Tersoff (force field) gives wurtzite ZnO [P63mc] (+2% uniaxial strain along [0001]) an energy difference ΔE with respect to the unstrained lattice of 2.211 meV atom⁻¹ and a stress along the uniaxial loading direction (positive for tension) of 3.085 GPa.
PET-MAD-S 1.6 (machine-learned potential) gives löllingite (FeAs₂) (+3% [100] uniaxial strain) an energy difference ΔE with respect to the unstrained lattice of 10.87 meV atom⁻¹ and a stress along the uniaxial loading direction (positive for tension) of 7.845 GPa.
PET-MAD-S 1.6+D3(BJ) (machine-learned potential) gives ZnTe [F-43m] (-3.6% biaxial strain in the (001) plane, other dimensions held) an energy difference ΔE with respect to the unstrained lattice of 26.86 meV atom⁻¹ and a mean biaxial stress (tension positive) of -4.603 GPa.
PET-OMat-S (machine-learned potential) predicts that GeSi₃ [No. 42] (+1% [100] uniaxial strain) has an energy difference ΔE with respect to the unstrained lattice of 1.030 meV atom⁻¹ and a stress along the uniaxial loading direction (positive for tension) of 1.465 GPa.
PET-MAD-S 1.6 (machine-learned potential) predicts that fluorite CdF2 [Fm-3m] (-2% uniaxial strain along [001]) has an energy difference ΔE with respect to the unstrained lattice of 2.497 meV atom⁻¹ and a stress along the uniaxial loading direction (positive for tension) of -3.125 GPa.
MACE-MPA-0 (machine-learned potential) predicts that C11b Ti₂Pd ((001) biaxial strain, ε = -1.5%) has an energy difference ΔE with respect to the unstrained lattice of 3.184 meV atom⁻¹ and a mean biaxial stress (tension positive) of -2.033 GPa.
MACE-MPA-0 (machine-learned potential) gives rocksalt LiI (uniaxial strain ∥ [001]: +2%, transverse dimensions constant) an energy difference ΔE with respect to the unstrained lattice of 0.967 meV atom⁻¹ and a stress along the uniaxial loading direction (positive for tension) of 0.534 GPa.
MACE-MPA-0 (machine-learned potential) predicts that zinc-blende AlP [F-43m] (+1% biaxial strain in the (001) plane) has an energy difference ΔE with respect to the unstrained lattice of 1.462 meV atom⁻¹ and a mean biaxial stress (tension positive) of 1.127 GPa.
PBEsol gives Li₂O [No. 225] (-3% (001) biaxial strain, out-of-plane dimension fixed) an energy difference ΔE with respect to the unstrained lattice of 10.99 meV atom⁻¹ and a mean biaxial stress (tension positive) of -7.806 GPa.
PET-OMat-S (machine-learned potential) predicts that fcc Ag (-3% (001) biaxial strain, out-of-plane dimension fixed) has an energy difference ΔE with respect to the unstrained lattice of 19.40 meV atom⁻¹ and a mean biaxial stress (tension positive) of -6.438 GPa.
r2SCAN predicts that c-BP ((001) biaxial strain, ε = -1.5%) has an energy difference ΔE with respect to the unstrained lattice of 7.003 meV atom⁻¹ and a mean biaxial stress (tension positive) of -6.456 GPa.
LDA gives AlBP₂ [No. 115] ((110) biaxial strain, ε = -1.5%) an energy difference ΔE with respect to the unstrained lattice of 4.897 meV atom⁻¹ and a mean biaxial stress (tension positive) of -3.465 GPa.
EAM (force field) predicts that Ti [P6/mmm] (+2.25% shear strain between [11-20] and [0001]) has an energy difference ΔE with respect to the unstrained lattice of 0.432 meV atom⁻¹ and a shear stress σs of 0.339 GPa.
PET-OMat-S (machine-learned potential) gives CaF₂ [No. 225] (-1.5% (001) biaxial strain, out-of-plane dimension fixed) an energy difference ΔE with respect to the unstrained lattice of 3.967 meV atom⁻¹ and a mean biaxial stress (tension positive) of -3.114 GPa.
bond-order (force field) gives zinc-blende GaAs [F-43m] (+1.5% biaxial strain in the (111) plane) an energy difference ΔE with respect to the unstrained lattice of 4.850 meV atom⁻¹ and a mean biaxial stress (tension positive) of 2.238 GPa.
PBEsol gives Al₂BAs₃ [No. 119] ((110) biaxial strain, ε = -1%) an energy difference ΔE with respect to the unstrained lattice of 1.854 meV atom⁻¹ and a mean biaxial stress (tension positive) of -1.470 GPa.
LDA gives Cd₂HgS₃ [No. 119] (+2% (001) biaxial strain, out-of-plane dimension fixed) an energy difference ΔE with respect to the unstrained lattice of 7.582 meV atom⁻¹ and a mean biaxial stress (tension positive) of 2.621 GPa.
GFN1-xTB (tight binding) gives GeSiC₂ [No. 115] ((100) biaxial strain, ε = -1%) an energy difference ΔE with respect to the unstrained lattice of 3.117 meV atom⁻¹ and a mean biaxial stress (tension positive) of -4.305 GPa.
rev-vdW-DF2 predicts that HfZrCl8 [P2] (+3% biaxial strain in the (001) plane, other dimensions held) has an energy difference ΔE with respect to the unstrained lattice of 5.112 meV atom⁻¹ and a mean biaxial stress (tension positive) of 0.896 GPa.
PET-OMat-S (machine-learned potential) gives ZrTiO₄ [No. 12] ((010) biaxial strain, ε = -0.75%) an energy difference ΔE with respect to the unstrained lattice of 1.484 meV atom⁻¹ and a mean biaxial stress (tension positive) of -2.342 GPa.
MACE-MPA-0 (machine-learned potential) predicts that Ta₂NbN₃ [No. 155] ((0001) biaxial strain, ε = +3.6%) has an energy difference ΔE with respect to the unstrained lattice of 68.64 meV atom⁻¹ and a mean biaxial stress (tension positive) of 26.70 GPa.
GFN1-xTB (tight binding) gives Nb [No. 229] (-2% [110] uniaxial strain) an energy difference ΔE with respect to the unstrained lattice of 1.985 meV atom⁻¹ and a stress along the uniaxial loading direction (positive for tension) of -2.096 GPa.
PBE gives CsH₂PO₄ [No. 11] ((001) biaxial strain, ε = -1.5%) an energy difference ΔE with respect to the unstrained lattice of 1.549 meV atom⁻¹ and a mean biaxial stress (tension positive) of -0.901 GPa.
MACE-MPA-0 (machine-learned potential) predicts that zinc-blende AlAs [F-43m] (-2.25% biaxial strain in the (001) plane, other dimensions held) has an energy difference ΔE with respect to the unstrained lattice of 14.43 meV atom⁻¹ and a mean biaxial stress (tension positive) of -4.572 GPa.
PBEsol predicts that B3 BeSe (uniaxial strain ∥ [111]: +1.5%, transverse dimensions constant) has an energy difference ΔE with respect to the unstrained lattice of 1.872 meV atom⁻¹ and a stress along the uniaxial loading direction (positive for tension) of 2.443 GPa.
GFN1-xTB (tight binding) predicts that GaAlPAs [Pmm2] (-0.8% uniaxial strain along [010]) has an energy difference ΔE with respect to the unstrained lattice of 0.407 meV atom⁻¹ and a stress along the uniaxial loading direction (positive for tension) of -0.748 GPa.
PBEsol predicts that hexagonal Li₃P [No. 194] ((0001) biaxial strain, ε = +2%) has an energy difference ΔE with respect to the unstrained lattice of 3.691 meV atom⁻¹ and a mean biaxial stress (tension positive) of 2.278 GPa.
PET-MAD-S 1.6 (machine-learned potential) predicts that tetragonal BaO₂ (shear strain of +3% between the [110] and [001] directions) has an energy difference ΔE with respect to the unstrained lattice of 1.474 meV atom⁻¹ and a shear stress σs of 0.971 GPa.
PET-OMat-S (machine-learned potential) gives wurtzite CdO [P63mc] (+2% biaxial strain in the (11-20) plane) an energy difference ΔE with respect to the unstrained lattice of 4.260 meV atom⁻¹ and a mean biaxial stress (tension positive) of 1.974 GPa.
rev-vdW-DF2 gives Ge5Si [P3m1] (+0.75% biaxial strain in the (11-20) plane) an energy difference ΔE with respect to the unstrained lattice of 1.106 meV atom⁻¹ and a mean biaxial stress (tension positive) of 1.029 GPa.
PET-MAD-S 1.6 (machine-learned potential) predicts that Li2CN2 [I4/mmm] (+3% biaxial strain in the (001) plane, other dimensions held) has an energy difference ΔE with respect to the unstrained lattice of 5.787 meV atom⁻¹ and a mean biaxial stress (tension positive) of 2.505 GPa.
GFN1-xTB (tight binding) predicts that anatase (TiO₂) ((110) biaxial strain, ε = +3%) has an energy difference ΔE with respect to the unstrained lattice of 12.06 meV atom⁻¹ and a mean biaxial stress (tension positive) of 6.129 GPa.